Calculated properties

Task: estimate the r2SCAN+U result for the (100) surface of Bi4CoAl7O18 in P2 (ending in Bi over AlO4, from the bulk band edges).
Answer: surface ionization energy 5.05 eV